DFT results

r²SCAN run on KTbP2O7·2H2O (P21/c, monoclinic) (remark: 4f levels left out) finished: energy above the ground-state hull = 22 meV/atom, density = 3.30 g/cm^3
r²SCAN+rVV10 run on KGd2AgSe4 (Cmcm) finished: energy above the ground-state hull = 11 meV/atom, cohesive energy of the solid = 4.64 eV atom⁻¹, density = 6.01 g/cm^3
r²SCAN+rVV10 run on InS2Tl (C2/c, monoclinic) finished: energy above the ground-state hull = 35 meV/atom, cohesive energy of the solid = 3.47 eV atom⁻¹, density = 5.90 g/cm^3, heat of formation with spin-orbit effects included = -0.639 eV atom⁻¹
r²SCAN+rVV10 run on La4PtBr5 (P-1) finished: energy above the ground-state hull = 6 meV/atom, cohesive energy of the solid = 4.89 eV atom⁻¹, density = 6.05 g/cm^3, heat of formation with spin-orbit effects included = -1.841 eV atom⁻¹
r²SCAN run on Ba4Sn3O10 (I4/mmm) finished: energy above the ground-state hull = 0.0 meV/atom, cohesive energy of the solid = 5.25 eV atom⁻¹, density = 6.91 g/cm^3, heat of formation with spin-orbit effects included = -2.522 eV atom⁻¹
r²SCAN+rVV10 run on Ba3Sr3Sb4As2 (P-62m) finished: energy above the ground-state hull = 30 meV/atom, cohesive energy of the solid = 3.70 eV atom⁻¹, density = 4.85 g/cm^3, heat of formation with spin-orbit effects included = -1.214 eV atom⁻¹
r²SCAN run on La2CuTi3O10 (I-4m2) finished: energy above the ground-state hull = 60 meV/atom, cohesive energy of the solid = 6.55 eV atom⁻¹, density = 5.59 g/cm^3
r²SCAN run on Cs2F6GaRb (Fm-3m, cubic) finished: energy above the ground-state hull = 0.0 meV/atom, cohesive energy of the solid = 4.09 eV atom⁻¹, density = 4.63 g/cm^3
r²SCAN run on BCaO4Sc (P21/m, monoclinic) finished: energy above the ground-state hull = 86 meV/atom, cohesive energy of the solid = 6.65 eV atom⁻¹, density = 3.66 g/cm^3
r²SCAN+rVV10 run on Rb2SnTe2 (Cmc21, orthorhombic) finished: energy above the ground-state hull = 61 meV/atom, cohesive energy of the solid = 2.91 eV atom⁻¹, density = 4.37 g/cm^3, heat of formation with spin-orbit effects included = -0.878 eV atom⁻¹
r²SCAN+rVV10 run on Na3S2Se2Ta (Fmm2, orthorhombic) finished: energy above the ground-state hull = 16 meV/atom, cohesive energy of the solid = 4.15 eV atom⁻¹, density = 4.08 g/cm^3, heat of formation with spin-orbit effects included = -1.233 eV atom⁻¹
r²SCAN+rVV10 run on C3H3KN10O2 (P-1, triclinic) finished: energy above the ground-state hull = 392 meV/atom, cohesive energy of the solid = 4.56 eV atom⁻¹, density = 1.99 g/cm^3
r²SCAN run on chloromenite (Cl6Cu9O14Se4) finished: energy above the ground-state hull = 4 meV/atom, cohesive energy of the solid = 3.59 eV atom⁻¹, density = 4.16 g/cm^3
r²SCAN+rVV10 run on BrCl5RuTl2 (Fmm2, orthorhombic) finished: energy above the ground-state hull = 2 meV/atom, cohesive energy of the solid = 3.16 eV atom⁻¹, density = 5.48 g/cm^3, heat of formation with spin-orbit effects included = -0.960 eV atom⁻¹
r²SCAN+rVV10 run on BrIN2Sr4 (R-3m, rhombohedral) finished: energy above the ground-state hull = 2 meV/atom, cohesive energy of the solid = 3.99 eV atom⁻¹, density = 4.79 g/cm^3, heat of formation with spin-orbit effects included = -1.451 eV atom⁻¹
r²SCAN+U+rVV10 run on Cl4Cs2Cu (Pnma, orthorhombic) finished: energy above the ground-state hull = 11 meV/atom, density = 3.54 g/cm^3